r2SCAN run on Sn substituting for Si at the C54-TiSi₂(111)/Si(001) interface, areal density 0.56 × 10¹⁴ cm⁻² (remark: an idealized interface; this method failed its lab check) finished: energy of segregation from the silicon interior to the interface = -0.45 eV, segregation energy from bulk C54-TiSi₂ = -1.28 eV, change in electron barrier height upon doping = -0.01 eV
r2SCAN run on Cu2CdPbSTe3 (space group Cm) finished: average distance from the Pb site to its 4 nearest neighbors = 2.850 Å